DFT results

Co(0001) in contact with MgWO4(−111) was studied in r2SCAN+rVV10 with HSE06 band edges, where its Schottky barrier to the conduction band equals 1.04 eV.
cubic Cd3In (#221) was studied in DFT-PBEsol, where its atomic volume equals 22.0 Å³ per atom.